Crystal & Space group & Case & Functional & Remark & Result \\
\hline
a-Fe66Nb20B14 (at.%) & - & - & r²SCAN & a learned potential made the glass & density ρ 7.744 g/cm³; mean coordination 12.255; avg. bond length 2.593 Å; energy of formation from the elements 0.061 eV atom⁻¹ \\
S3 Sm2 & #62 & - & HSE06+D3 & 4f moments left out & net magnetic moment μ 0.0 μ_B/atom \\
Al1 Sb1 Te1 Zn1 & #160 & Li-on-Zn substitution (LiZn), in the growth that favours it most & r²SCAN+rVV10 with HSE06 band edges & - & E_form at the VBM (q = 0) 1.07 eV; E_form at the VBM (q = -1) 1.13 eV \\
Al2 Co1 Hf2 Ir2 Mg1 & #115 & - & r²SCAN & - & electronic density of states N(EF) with SO coupling 0.37 per eV per atom; cohesion energy calculated with SO coupling 5.55 eV atom⁻¹ \\
Nd2MgSnO6 & P21/c & - & DD-RSH-CAM & 4f levels left out & calculated difference between the lowest direct and fundamental band gaps (E_dir − Eg) in DD-RSH-CAM 0.08 eV \\
Al1 Be1 La3 S7 & #173 & Si-on-Al substitution (SiAl) & r²SCAN with HSE06 band edges & further charges may be stable & ZPL (h⁺ capture at q = -1) 1.73 eV; reorganisation energy λ for hole capture by a centre of charge -1 0.65 eV; mean energy of the phonons coupled to hole capture by a centre of charge -1 32 meV; lower bound on the HR factor for hole capture at charge -1 20.4; classical barrier for nonradiative hole capture in charge state -1 0.45 eV; photoluminescence peak energy for radiative recombination of a valence-band hole with the defect in charge state -1 1.08 eV \\
LaLuCu2O2Se2 & P4mm & -2.4% uniaxial strain along [100], other dimensions held & GGA-PBEsol & without LO-TO splitting & top zone-centre optical mode 510 1/cm \\
La2Pd4SnGe3 & P-4m2 & - & r²SCAN & - & atomic volume 20 Å³ per atom \\
gamma-Mg2SiO4 & - & - & r²SCAN & - & average QTAIM charge of Mg 1.75 e; average QTAIM charge of Si 3.31 e; average QTAIM charge of O -1.70 e \\
C10H16BrN3 & #9 & - & r²SCAN+rVV10 & - & B/G ratio 3.19; longitudinal wave speed cL 3.30 km s⁻¹; vt 1.55 km s⁻¹; mean sound speed 1.75 km s⁻¹; Debye temperature TD 244 K; amorphous limit of the lattice thermal conductivity 0.79 W/(m K) \\
Al3 Mo2 Sr3 & #38 & - & r²SCAN & - & atomic volume 30 Å³ per atom \\
IrRh & P-6m2 & - & optB88-vdW & without LO-TO splitting & top zone-centre optical mode 218 1/cm \\
Mn1 Ni2 O6 Sn1 & #146 & - & r²SCAN+U & - & m(Mn) 2.68 Bohr magnetons \\
Cs1 F5 K1 Mo1 O1 & #44 & +2% biaxial strain in the (010) plane, other dimensions held & r²SCAN & - & maximum local spin moment 0.897 Bohr magnetons; strain energy 0.065 meV atom⁻¹; mean in-plane stress (negative in compression) 0.470 GPa \\
Ca1 O4 Se1 & #64 & - & r²SCAN & - & net magnetic moment μ 0.0 μ_B/atom \\
Ba6 F26 Mg7 & #71 & - & r²SCAN & - & average QTAIM charge of Ba 1.74 e; average QTAIM charge of Mg 1.79 e; average QTAIM charge of F -0.88 e \\